Simulation summary

Task: estimate the r²SCAN result for Au3Zn8 [C2/m].
Answer: formation energy -0.2 eV per atom

Task: estimate the r²SCAN result for Ta2Co3Si [P63/mmc].
Answer: formation energy -0.4 eV per atom

Q: What does r²SCAN give for Nb2MoIrO8 [Imm2]?
A: The formation energy is -2.2 eV per atom.

Task: estimate the r2SCAN+rVV10 result for Ga4GeSe4 [I-4].
Answer: formation energy -0.6 eV per atom

Task: estimate the r²SCAN result for Pb2O3 (lead sesquioxide) [R-3].
Answer: formation energy -1.1 eV per atom
When Pb2O3 (P21/c) is measured, the formation enthalpy is -491.7 kJ/mol (298 K).

Task: estimate the r2SCAN+rVV10 result for Al2BiSb [R3m].
Answer: formation energy -0.1 eV per atom

Task: estimate the r²SCAN result for VW4Cr3 [P4/mmm].
Answer: formation energy 0.1 eV per atom

Task: estimate the r²SCAN result for Li2AgIn [F-43m].
Answer: formation energy -0.3 eV per atom